First-principles data

rhombohedral Cr3TaS8 (No. 166)
functional: r²SCAN
magnetic moment: 0.6 μB per atom

orthorhombic CaCu6In6 (No. 71)
functional: r²SCAN
formation energy: -0.2 eV per atom

cubic HfScZn2 (No. 225), lattice fixed to that of HfTiZn2
functional: rSCAN
density of states within about 0.2 eV of the Fermi level: 0.794 states/eV per atom
mean Fermi velocity: 2.719 10⁵ m/s

NaCa3RhO6 (R-3c)
functional: r2SCAN shifted to the HSE06 gap
refractive index at 589 nm (across c): 2.10
refractive index at 589 nm (along c): 1.73

tetragonal Sc2TaRu5Si2 (No. 127)
functional: r²SCAN
reflectance (450 nm): 52 %
reflectance (550 nm): 51 %
reflectance (633 nm): 48 %
reflectance (650 nm): 47 %

ZrRu5Ga4 (P4/mmm)
functional: r²SCAN
states at the Fermi level: 0.64 per eV per atom

BaAgSb (10-12) [P63/mmc]/B4C (010) [Cm] interface
functional: r2SCAN+rVV10
shortest distance across: 2.19 Å

La2GaSn (Amm2)
functional: r²SCAN
magnetisation: 0.098 T
spin polarisation at Fermi level: 27 %